| Crystal | Space group | System | Functional | Remark | Result |
|---|---|---|---|---|---|
| ScRhGe | No. 129 | - | r2SCAN | - | average interband contribution to Im(ε) in the 800–2500 nm range 28 |
| aluminum vanadate (AlVO4) | No. 12 | Ge_V defect, 1-in-6 replacement | HSE06 | doubtful | computed max. energy gap near EF 2.364 eV |
| Ge3AsP2 | C2/m | at 300 K | r2SCAN+rVV10 | - | 50% quantile of the κL-weighted phonon frequency distribution 54 1/cm; 90% quantile of the κL-weighted phonon frequency distribution 127 1/cm |
| L12 titanium trialuminide | No. 221 | - | PBEsol | - | mean density of states in a window of roughly ±0.2 eV centred on EF 0.599 states/eV per atom; mean Fermi speed 5.058 10⁵ m/s |